First-principles data

As3 Ga2 In1 (Cc, no. 9), holes in the valence band; HSE06 with spin–orbit coupling; 900 K Seebeck coefficient when doped to 1e+18 carriers per cubic centimeter: 605 μV K⁻¹; 900 K Seebeck coefficient when doped to 1e+19 carriers per cubic centimeter: 420 μV K⁻¹; 900 K Seebeck coefficient when doped to 1e+20 carriers per cubic centimeter: 236 μV K⁻¹; 900 K Seebeck coefficient when doped to 1e+21 carriers per cubic centimeter: 101 μV K⁻¹
Cr1 Cs2 F5 O1 Rb1 (Fmm2, no. 42); HSE06 hybrid DFT; magnitude of the largest Cr magnetic moment within atomic spheres: 1.67 Bohr magnetons; magnitude of the largest O magnetic moment within atomic spheres: 0.18 Bohr magnetons
Au1 Bi1 Pd5 (P4/mmm, no. 123); r2SCAN meta-GGA; per-atom electron population of the occupied Pd(4d) states: 9.4; band center ε_4d − EF of occupied Pd states: -2.42 eV; per-atom electron population of the occupied Au(5d) states: 9.7; band center ε_5d − EF of occupied Au states: -4.01 eV; per-atom electron population of the occupied Bi(6s) states: 1.7; band center ε_6s − EF of occupied Bi states: -11.50 eV
SrPd(SeO3)2 (C2/c); r2SCAN meta-GGA; maximum phonon frequency: 862 1/cm; highest LO phonon frequency at Γ: 862 1/cm; mean phonon frequency: 340 1/cm; equivalent Debye temperature for the first phonon frequency moment: 651 K; largest phonon DOS gap: 81 1/cm; phonon zero-point energy EZP: 63.1 meV/atom
Hg2 Mg1 S6 Zn3 (P3m1, no. 156), at 0.5 GPa; GW (G₀W₀@HSE06); theoretical band-gap energy: 2.18 eV
BaMoN3 (C2/m); r2SCAN meta-GGA (remark: has imaginary modes); maximum imaginary frequency in the phonon spectrum (given as negative): -32 1/cm; maximum phonon frequency: 1235 1/cm
digallium trisulfide (Ga2S3) (Cmc2_1, no. 36); r2SCAN+rVV10; electron effective mass parallel to the layers: 0.53 m₀; electron effective mass mn* (density of states): 1.1 m₀; effective density of states in the conduction band at 300 K: 2.8e+19 per cm³; CB1–CB2 separation: 0.59 eV; hole eff. mass: 1.0 m₀; effective mass of holes within the layers: 1.6 m₀
Zr6RhZn (R-3); r2SCAN meta-GGA; unscreened plasma energy of the conduction electrons: 3.25 eV; lowest-energy plasmon: 15.71 eV; −Re(ε)/Im(ε) at a wavelength of 633 nm: 0.39; αs (opaque sample): 35 %; T_lum (film thickness 10 nm): 19 %; spectral extent of optical hyperbolicity: 0.00 eV
NaAgFeF6 (P42nm); HSE06 hybrid DFT; magnitude of the largest Fe magnetic moment within atomic spheres: 4.07 Bohr magnetons; magnitude of the largest Ag magnetic moment within atomic spheres: 0.63 Bohr magnetons
F6 Pd1 Si1 (R-3, no. 148); r2SCAN meta-GGA; one-dimensional rms displacement of Pd atoms at 298 K: 0.082 Å; one-dimensional rms displacement of Si atoms at 298 K: 0.076 Å; one-dimensional rms displacement of F atoms at 298 K: 0.105 Å
Be1 Li1 Sb1 (P6_3mc, no. 186); HSE06 hybrid DFT; theoretical Eg (direct): 1.77 eV
MgGa2Se4 (I-4); r2SCAN and r2SCAN+rVV10 (remark: signs depend on the cell's orientation); Pockels tensor component r41 (electronic part): -2.75 pm/V; Pockels tensor component r63 (electronic part): -2.90 pm/V; Pockels tensor component r13 (electronic part): 0.62 pm/V; Pockels tensor component r51 (electronic part): 0.59 pm/V